compound & symmetry & functional & E_exf (RPA) [meV Å⁻²] \\
\hline
Ag2 Br6 Te1 & R3̄ & the RPA on parting layers (on PBEsol's orbitals, with r2SCAN+D4's spacing and relaxation) & 12.1 \\